DFT results

Compound & Symmetry & Method & Result \\
\hline
tetragonal GeBr2 & P4_2/mnm & HSE06 & unit-cell volume 184.9 Å³; number of atoms in the cell 6 \\
tetragonal LiAgCl2 & P4/mmm & r2SCAN & unit-cell volume 79.72 Å³; number of formula units Z 1; volume per atom 19.93 Å³ \\
tetragonal BiO2 & P4_2/mnm & r2SCAN & unit-cell volume 91.98 Å³; number of atoms in the cell 6 \\
rhombohedral Zn3Ga2Se6 & R3 & r2SCAN & unit-cell volume (hexagonal axes) 790.4 Å³; number of formula units Z 3 \\
MnNi2Al & P4/mmm & PET-OMat-S (machine-learned potential) & unit-cell volume 48.53 Å³; number of formula units Z 1 \\
trigonal GaAl2AsSb2 & P3m1 & MACE-MPA-0 (machine-learned potential) & unit-cell volume (Z = 1) 164.8 Å³ \\
orthorhombic CsYHgSe3 & Cmcm & r2SCAN+rVV10 & unit-cell volume 740.9 Å³; number of atoms in the cell 24; volume per atom 30.87 Å³ \\
rhombohedral Cs2Rb2Au7Sn2 & R3m & r2SCAN & unit-cell volume (hexagonal axes) 1212 Å³; number of atoms in the cell 39 \\
tetragonal Hg2InPb & P4/mmm & r2SCAN & unit-cell volume 106.6 Å³; number of atoms in the cell 4 \\
GaAl2Sb3 & P3m1 & PBEsol+D3(BJ) & unit-cell volume (6 atoms) 168.4 Å³ \\
Ba3FeSb2O6 & P-3m1 & PBEsol & unit-cell volume 200.1 Å³; number of atoms in the cell 12 \\
tetragonal Nb2Al & P4_2/mnm & r2SCAN & unit-cell volume (Z = 10) 512.7 Å³; volume per atom 17.09 Å³ \\
tetragonal Mg2AgIn & P4/mmm & r2SCAN & unit-cell volume 81.00 Å³; number of formula units Z 1 \\
CuBiBr2I2 & P2/m & PET-OMAD-S+D3(BJ) (machine-learned potential) & unit-cell volume 173.7 Å³; number of atoms in the cell 6 \\
orthorhombic La2Te & Pnma & r2SCAN+rVV10 & unit-cell volume (Z = 4) 396.0 Å³ \\
orthorhombic Rb2PN5 & Fmmm & r2SCAN+D3(BJ) & unit-cell volume 623.6 Å³; number of formula units Z 4 \\
triclinic Cu5O4 & P-1 & HSE06 & unit-cell volume (9 atoms) 99.54 Å³; volume per atom 11.06 Å³ \\
orthorhombic Sc4BiAs2Te & Cmmm & PET-MAD-S 1.6 (machine-learned potential) & unit-cell volume (Z = 2) 374.3 Å³ \\
Ba3TiTc2O9 & Amm2 & r2SCAN+U & unit-cell volume (Z = 2) 390.9 Å³ \\
MgCd2HgS4 & I-42m & LDA & unit-cell volume (16 atoms) 379.2 Å³ \\
hexagonal WAl5 & P6_322 & PBE & unit-cell volume (Z = 2) 185.5 Å³ \\
L12 Ni3Au & - & revPBE & unit-cell volume 51.66 Å³; number of atoms in the cell 4 \\
tetragonal ordered Sc0.5In0.5N & I4_1/amd & PET-OMAD-S (machine-learned potential) & unit-cell volume 190.4 Å³; number of atoms in the cell 16; volume per atom 11.90 Å³ \\
trigonal Hf2TiS6 & P-3m1 & r2SCAN+D3(BJ) & unit-cell volume 191.7 Å³; number of atoms in the cell 9 \\